First-principles data

Formula, Symmetry, Functional, Elastic constant (C11) [GPa], Elastic constant (C12) [GPa], Elastic constant (C13) [GPa], Elastic constant (C22) [GPa], Elastic constant (C23) [GPa], Elastic constant (C33) [GPa]
orthorhombic NiBiB3O7, "Aem2, #39", r2SCAN+U, 319, 74.4, 61.4, 382, 95.7, 301